Calculated properties

kieserite-type NiSeO$_4$·H$_2$O by r²SCAN+U → computed least direct gap 3.87 eV
Li6Si2O7 (P-421m) by HSE06 → computed least direct gap 6.90 eV